| formula | symmetry | case | method | conduction band minimum below the vacuum level [eV] |
|---|---|---|---|---|
| ordered BeHg$_{0.5}$Zn$_{0.5}$S$_{2}$ | Cm, #8 | (010) surface plane, 9.2-Å-thick slab | r2SCAN+D4 | 3.60 |
| Ba$_{3}$LaInO$_{6}$ | R-3c, #167 | (12-32) surface plane, half a plane of La$_{2}$O$_{2}$ termination above O, Ba and 2 O, from the bulk band edges | r²SCAN | 0.27 |